Computed values

HSE06 run on SrCaLa4In2N2 [I4/mmm, no. 139] finished: cell volume = 537.8 Å³, number of formula units Z = 2
PET-OMat-S (machine-learned potential) run on Mg2Zn2S3Se [P3m1, no. 156] finished: cell volume V = 180.3 Å³, number of formula units Z = 1
PET-OMat-S (machine-learned potential) run on Sc6C2Bi3 [I4/mmm, no. 139] finished: unit-cell volume = 486.0 Å³, number of atoms in the cell = 22
r2SCAN run on TiTaAl4 [Cmcm, no. 63] finished: unit cell volume (24 atoms) = 379.0 Å³
r2SCAN+D4 run on AlSbTeO6 [P312, no. 149] finished: unit cell volume = 102.8 Å³, number of formula units Z = 1
r2SCAN+rVV10 run on TiNb4S8 [P63/mmc] finished: volume of the unit cell (Z = 2) = 469.0 Å³
r2SCAN run on Li3LaP2 [P-3m1, no. 164] finished: unit-cell volume = 107.3 Å³, number of atoms in the cell = 6
r2SCAN run on Y2Ni3Rh [R-3m, no. 166] finished: cell volume V (hexagonal axes) = 282.6 Å³, number of formula units Z = 3, volume per atom = 15.70 Å³
PBEsol run on Al2Si2O7 [P2_1/c, no. 14] finished: unit cell volume = 230.1 Å³, number of formula units Z = 2, volume per atom = 10.46 Å³
r2SCAN run on Sr2SbSnP [P21/m] finished: unit cell volume (Z = 2) = 337.4 Å³
r2SCAN run on Fe10CoZn [P4/mmm, no. 123] finished: unit cell volume (12 atoms) = 141.6 Å³
r2SCAN run on Rh3S4 [Fd-3m, no. 227] finished: unit cell volume = 943.6 Å³, number of formula units Z = 8
MS-B86bl run on Sr2AlNbO6 [Fm-3m] finished: cell volume V = 483.4 Å³, number of atoms in the cell = 40, volume per atom = 12.09 Å³
r2SCAN+D4 run on Mg2Si2P2SbAs [P1, no. 1] finished: volume of the unit cell = 186.2 Å³, number of atoms in the cell = 8, volume per atom = 23.27 Å³
PET-OMat-S (machine-learned potential) run on MoN [P6_3/mmc, no. 194] finished: unit cell volume = 80.75 Å³, number of formula units Z = 4
r2SCAN+rVV10 run on InZr3F13 [R-3m, no. 166] finished: unit cell volume (hexagonal axes, Z = 6) = 1483 Å³
PBE run on ErCoSn [Pnma, no. 62] finished: unit-cell volume (Z = 4) = 235.8 Å³
HSE06+D3 run on Y2SeS2 [Immm] finished: conventional cell volume = 263.3 Å³, number of atoms in the cell = 10
MACE-MPA-0 (machine-learned potential) run on Co2AgCu [P1, no. 1] finished: unit-cell volume (Z = 1) = 52.40 Å³, volume per atom = 13.10 Å³
optB88-vdW run on W2Mo2S3Te5 [Pm, no. 6] finished: cell volume = 291.9 Å³, number of formula units Z = 1, volume per atom = 24.32 Å³
r2SCAN run on D019 MoRh3 finished: conventional cell volume = 112.0 Å³, number of formula units Z = 2
PBEsol run on monoclinic Co3Se4 finished: volume of the conventional unit cell = 214.2 Å³, number of atoms in the cell = 14
r2SCAN run on UIrGa [P-62m, no. 189] finished: unit cell volume = 170.3 Å³, number of atoms in the cell = 9
PET-OMAD-S (machine-learned potential) run on WGeSi [I4mm] finished: unit cell volume = 84.82 Å³, number of formula units Z = 2
r2SCAN run on In3Ga5C6 [Pm, no. 6] finished: unit cell volume = 203.3 Å³, number of formula units Z = 1
r2SCAN run on MgNiP [P6_3/mmc, no. 194] finished: unit-cell volume (12 atoms) = 177.8 Å³
PBEsol run on Na5AgAs2S8 [Pm, no. 6] finished: volume of the conventional unit cell (16 atoms) = 405.6 Å³, volume per atom = 25.35 Å³
r2SCAN run on InAl3P2Sb2 [P3m1, no. 156] finished: unit cell volume = 209.2 Å³, number of formula units Z = 1
HSE06 run on Pt5InP [P4/mmm] finished: volume of the conventional unit cell (7 atoms) = 109.4 Å³
PBEsol run on Sr2Ga2Ge [C2/m] finished: unit-cell volume = 526.3 Å³, number of formula units Z = 4
r2SCAN+rVV10 run on CaMgBi2 [P4/nmm, no. 129] finished: cell volume V (8 atoms) = 235.2 Å³
MEAM (force field) run on Fe [I4/mmm] (remark: doubtful) finished: unit-cell volume = 23.54 Å³, number of atoms in the cell = 2, volume per atom = 11.77 Å³